Simulation summary

Task: estimate the r2SCAN meta-GGA result for La8Ir5Cu (No. 82).
Answer: plasma frequency ω_p 1.39 eV, square root of the mean-square Fermi velocity 3.48 ×10⁵ m/s, electrical resistivity times electron MFP 98.5 ×10⁻¹⁶ Ω m², smallest intraband plasma frequency 1.24 eV, plasma frequency along the direction where it is highest 1.46 eV and electrical resistivity times electron mean free path (ρ·λ) for transport along the best axis 90.4 ×10⁻¹⁶ Ω m²

Q: What does r2SCAN meta-GGA give for MgScGaO4 (No. 74) (temp. 300 K)?
A: The heat-carrier mean free path (median) is 180 nm, the median v_g of heat-carrying phonons is 4.5 km s⁻¹ and the median phonon scattering time for heat-carrying modes is 32 ps.

Task: estimate the r2SCAN+U shifted to the HSE06 gap result for TaV2O6 (No. 1).
Answer: calculated blueshift of the absorption onset from the bandgap 0.04 eV, direct absorption onset at α = 10 μm⁻¹ 2.75 eV, α at 589 nm (direct transitions only) 0.00 per μm and theoretical maximum power conversion efficiency of a 0.5 μm thick solar cell from direct absorption 11.6 %

Q: What does AM05 give for WRh2Cu (No. 47)?
A: The mean density of states in a window of roughly ±0.2 eV centred on E_F is 0.523 states/eV per atom and the average electron speed at the Fermi level is 5.895 10⁵ m/s.

Task: estimate the r2SCAN meta-GGA result for FeCrN2 (No. 122).
Answer: Fe 3d partial density of states at the Fermi level per eV per Fe atom 0.57, Cr 3d partial density of states at the Fermi level per eV per Cr atom 0.38 and N 2p partial density of states at the Fermi level per eV per N atom 0.058

Q: What does HSE06 hybrid DFT give for Bi on Ge's site in amorphous GeO2 (remark: this method failed its lab check; a learned potential made the glass; often metastable)?
A: The standard deviation of the thermodynamic transition level ε(-1/-2) with respect to the VBM, over sites is 0.13 eV.

Task: estimate the r2SCAN meta-GGA result for Sr2MnGaS5 (No. 1).
Answer: pressure derivative of the band gap -27.0 meV/GPa, calculated volume deformation potential of the band gap a_V 1.27 eV, calculated hydrostatic deformation potential of the lowest direct gap (dE/d ln V) 0.88 eV, relative change in magnetic moment per unit volumetric strain, (dM/M)/(dV/V) 0.19 and bulk modulus under hydrostatic loading 47.1 GPa

Task: estimate the DFT (PBEsol) result for InBSb2 (R3m).
Answer: cell length a 4.076 Å, lattice parameter c 21.25 Å, D_calc 6.013 g cm⁻³ and nearest-neighbor distance averaged over all atoms 2.421 Å

Task: estimate the r2SCAN meta-GGA result for antiperovskite Lu3InN (No. 221).
Answer: E_f -1.1 eV/atom

Task: estimate the r2SCAN meta-GGA result for LaAuO2 (No. 71).
Answer: Fröhlich α (electrons) 1.58, E_b (electron polaron) 73 meV, electron polaron mass 0.85 m₀ and average LO phonon energy 44 meV

Task: estimate the r2SCAN + SOC result for RbAgLaBr5 (No. 15).
Answer: r2SCAN band gap with spin-orbit coupling 3.50 eV

Q: What does r2SCAN meta-GGA give for Ba3Ca12Mg (No. 123)?
A: The plasma frequency ω_p is 1.85 eV, the square root of the mean-square Fermi velocity is 2.39 ×10⁵ m/s, the electrical resistivity times electron MFP is 37.9 ×10⁻¹⁶ Ω m², the smallest intraband plasma frequency is 1.62 eV, the plasma frequency along the direction where it is highest is 1.95 eV and the electrical resistivity times electron mean free path (ρ·λ) for transport along the best axis is 35.0 ×10⁻¹⁶ Ω m².

Task: estimate the DFT (PBEsol) result for Hf6IrCo (No. 139).
Answer: total magnetic moment per atom 0.1 μB/atom

Task: estimate the HISS result for the (110) surface of Ba2AuCu (Amm2) (9.7 Å film) (remark: doubtful: it includes the strain energy of another functional's geometry).
Answer: specific surface energy 0.4 J/m^2

Q: What does r2SCAN meta-GGA give for CaMnSe2 (No. 166) (temp. 300 K)?
A: The heat-carrier mean free path (median) is 6.5 nm, the median v_g of heat-carrying phonons is 2.1 km s⁻¹ and the median phonon scattering time for heat-carrying modes is 3.2 ps.

Q: What does r2SCAN meta-GGA give for CaAlSiH (P3m1)?
A: The frequency of the strongest IR mode is 760 cm-1, the maximum IR mode intensity is 3547 km/mol, the total integrated IR intensity is 7948 km/mol and the highest longitudinal-optic (LO) polar mode frequency is 1376 cm-1.

Q: What does r2SCAN meta-GGA give for Sn4PbGeSi2 (Cm) (+1.5% biaxial strain in the (001) plane)?
A: The min. optical phonon freq. at Γ (imag. as negative) is 26.59 cm-1.

Q: What does r2SCAN+rVV10 give for Tl2Se3 (C2/c)?
A: The EFG tensor eigenvalue V_zz for Tl is -11.4 ×10²¹ V/m² and the EFG asymmetry parameter η at the Tl site is 0.32.

Q: What does DFT (PBEsol) give for InGaCdO4 (R3m) (on the lattice of InGaZnO4) (remark: without LO-TO splitting)?
A: The highest phonon wavenumber at q = 0 (without LO–TO splitting) is 709 cm-1.

Task: estimate the r2SCAN meta-GGA result for a randomly substituted solid solution of Y0.625Gd0.375VO4 (No. 141).
Answer: D_calc 4.71 g cm⁻³ and volume expansion relative to Vegard's rule 0.0 %

Task: estimate the r2SCAN meta-GGA result for Zr2Ir3Si (No. 166).
Answer: optical absorption per unit volume of a small spherical particle in water between 400 and 700 nm 14 μm²/μm³ and optical absorption per unit volume of a small spherical particle in water between 700 and 1350 nm 4.4 μm²/μm³

Q: What does r2SCAN meta-GGA give for Sc2IrGa6 (No. 65)?
A: The interband ε_2 averaged over 800–2500 nm is 35.

Task: estimate the r2SCAN meta-GGA result for Y7TaSi8O28 (P1).
Answer: shear modulus of elasticity 55 GPa and Young's modulus of elasticity 146 GPa

Q: What does r2SCAN meta-GGA give for Tl2Sb2OF10 (No. 13)?
A: The distance to the convex hull is 0.0 meV per atom, the cohesive energy of the solid is 3.76 eV/atom, the D_calc is 5.89 g cm⁻³ and the DFT+SOC formation energy is -2.333 eV/atom.